DFT results

Crystal & Symmetry & Functional & Result \\
\hline
WO3 & No. 167 & r2SCAN & cell volume (hexagonal axes, Z = 6) 313.4 Å³ \\
Cd2Zn2STe3 & R3m & PET-OMAD-S (machine-learned potential) & conventional cell volume (hexagonal axes) 689.7 Å³; number of atoms in the cell 24 \\
BiSb3P4Te4 & No. 1 & r²SCAN+D3(BJ) & cell volume V 380.0 Å³; number of formula units Z 1 \\
LiMn4CrO6 & No. 5 & r²SCAN+U & unit cell volume 245.3 Å³; number of formula units Z 2 \\